NbCs<sub>2</sub>Cl<sub>4</sub>F<sub>2</sub> in No. 139 by r2SCAN+rVV10 -> distance to the next valence band of its spin 2.32 eV
MoTeS/MoSTe vdW heterojunction by r2SCAN+rVV10 with HSE06 band edges (remark: unreliable, as it has next to no gap) -> electron barrier from the lower sheet into the upper -1.13 eV
Ag<sub>5</sub>Se<sub>2</sub>F in No. 8 by r²SCAN -> nearest neighbours (Ag–F) 2.34 Å, nearest neighbours (Ag–Se) 2.60 Å
PtRhMg<sub>4</sub>La<sub>2</sub> in No. 38 by r²SCAN -> colour CIELAB (L*) 80, colour CIELAB (a*) -2, colour CIELAB (b*) 2, colour CIELAB (C*) 3